Compound  Space group  System  Functional  Remark  Result
CoTaTe2  P3m1  -  r2SCAN + spin-orbit coupling  The undoped crystal's own electrons and holes change the coefficient by 10 μV/K or more up to 10¹⁹ per cm³ at 600 K and up to 10²⁰ at 900 K, and the second set's often at heavier doping and lower temperature too. Those values hang on the gap, and on giving electrons and holes the same relaxation time. r2SCAN usually makes a gap too narrow. HSE06 gives these bands a gap of 0.70 eV  undoped conductivity over relaxation time (a, 300 K) 0.0015 ×10¹⁸ per Ω m s; undoped conductivity over relaxation time (a, 600 K) 0.23 ×10¹⁸ per Ω m s; undoped conductivity over relaxation time (a, 900 K) 1.7 ×10¹⁸ per Ω m s; undoped conductivity over relaxation time (c, 300 K) 0.0015 ×10¹⁸ per Ω m s; undoped conductivity over relaxation time (c, 600 K) 0.18 ×10¹⁸ per Ω m s; undoped conductivity over relaxation time (c, 900 K) 1.0 ×10¹⁸ per Ω m s
La6Bi2Te3Se  C2/m  -  r2SCAN+rVV10  -  resistivity times mean free path along worst axis 42.1 ×10⁻¹⁶ Ω m²
α-LiBNH5  -  -  r2SCAN+rVV10  -  elastic constant (C44) 10.3 GPa; elastic constant (C55) 12.4 GPa; elastic constant (C66) 5.4 GPa
PdK3H5  P4/mbm  hole transport  r2SCAN + spin-orbit coupling  -  highest power factor over relaxation time (300 K) 4.4 ×10¹⁰ W/(m K² s); highest power factor over relaxation time (600 K) 8.8 ×10¹⁰ W/(m K² s); highest power factor over relaxation time (900 K) 10 ×10¹⁰ W/(m K² s)
B2AsP  P-4m2  -  DFT (r2SCAN)  -  largest Pockels coefficient 0.33 pm/V; largest n3r 9.05 pm/V; largest n3r over the permittivity along the field 0.99 pm/V
AlZn2SrGe  Imm2  -  DFT (r2SCAN)  -  interband ε2 (0.5 eV) 21; interband ε2 (0.75 eV) 15; interband ε2 (1 eV) 9.4; interband ε2 (1.25 eV) 14; interband ε2 (1.5 eV) 14; interband ε2 (2 eV) 20
InAlN2  Pmc21  -  DFT (r2SCAN)  -  mean linear thermal expansion (100 K) 0.5 ppm/K; mean linear thermal expansion (200 K) 2.2 ppm/K; mean linear thermal expansion (300 K) 3.7 ppm/K; mean linear thermal expansion (400 K) 4.5 ppm/K; mean linear thermal expansion (500 K) 5.0 ppm/K; mean linear thermal expansion (700 K) 5.5 ppm/K
BaGd2O4  Pnma  O 1s core level  hybrid DFT (HSE06)  -  binding energy from the valence band top 525.89 eV
Hf3Sr4O10  I4/mmm  -  DFT (r2SCAN)  -  density 7.05 g/cm³; energy above competing phases 30 meV/atom; cohesive energy 6.76 eV/atom
Sc3InGa2N6  P3m1  -  PET-OMAD-S (machine-learned potential)  -  lowest optical phonon at the zone centre (negative if imaginary) 43.06 cm⁻¹
a-Hf27.7Zr3.4La2.7O66.2  -  -  r2SCAN+rVV10  a learned potential made the glass  harmonic heat capacity (100 K) 0.121 J/(g K); harmonic heat capacity (150 K) 0.180 J/(g K); harmonic heat capacity (200 K) 0.226 J/(g K); harmonic heat capacity (250 K) 0.260 J/(g K); harmonic heat capacity (300 K) 0.285 J/(g K); harmonic heat capacity (400 K) 0.316 J/(g K)
InAl2PAs2  Imm2  at 0.5 GPa  TASK  -  calculated band gap 2.49 eV